Computed values

monoclinic Ni3Zn2O8 (C2/m, No. 12), p-type carriers | r2SCAN+U + SOC (remark: The undoped crystal's own electrons and holes change the coefficient by 10 μV/K or more up to 10¹⁹ per cm³ at 900 K, and the second set's often at heavier doping and lower temperature too. Those values hang on the gap, and on giving electrons and holes the same relaxation time. HSE06 gives these bands a gap of 2.32 eV) | thermoelectric power (TEP) at 300 K with doping of 1e+18 per cubic centimetre 700 μV K⁻¹ | thermoelectric power (TEP) at 300 K with doping of 1e+19 per cubic centimetre 502 μV K⁻¹ | thermoelectric power (TEP) at 300 K with doping of 1e+20 per cubic centimetre 305 μV K⁻¹ | thermoelectric power (TEP) at 300 K with doping of 1e+21 per cubic centimetre 118 μV K⁻¹
orthorhombic Ga3LaSrO7 (Cmm2, No. 35), electron carriers | r2SCAN + SOC | thermoelectric power (TEP) at 300 K with doping of 1e+18 per cubic centimetre -376 μV K⁻¹ | thermoelectric power (TEP) at 300 K with doping of 1e+19 per cubic centimetre -188 μV K⁻¹ | thermoelectric power (TEP) at 300 K with doping of 1e+20 per cubic centimetre -56 μV K⁻¹
triclinic FeSi4P4 (P1, No. 1), electron carriers | HSE06 + SOC | thermoelectric power (TEP) at 300 K with doping of 1e+18 per cubic centimetre -472 μV K⁻¹ | thermoelectric power (TEP) at 300 K with doping of 1e+19 per cubic centimetre -278 μV K⁻¹ | thermoelectric power (TEP) at 300 K with doping of 1e+20 per cubic centimetre -122 μV K⁻¹ | thermoelectric power (TEP) at 300 K with doping of 1e+21 per cubic centimetre -33 μV K⁻¹
cubic silver orthoarsenate (P-43n, No. 218), p-type carriers | r2SCAN + SOC (remark: The undoped crystal's own electrons and holes change the coefficient by 10 μV/K or more up to 10²⁰ per cm³ at 300 K, up to 10²⁰ at 600 K and up to 10²¹ at 900 K, and the second set's often at heavier doping and lower temperature too. Those values, of which some even have their sign reversed, hang on the gap, and on giving electrons and holes the same relaxation time. r2SCAN usually makes a gap too narrow. HSE06 gives these bands a gap of 1.23 eV) | thermoelectric power (TEP) at 300 K with doping of 1e+18 per cubic centimetre -85 μV K⁻¹ | thermoelectric power (TEP) at 300 K with doping of 1e+19 per cubic centimetre 46 μV K⁻¹ | thermoelectric power (TEP) at 300 K with doping of 1e+20 per cubic centimetre 262 μV K⁻¹ | thermoelectric power (TEP) at 300 K with doping of 1e+21 per cubic centimetre 111 μV K⁻¹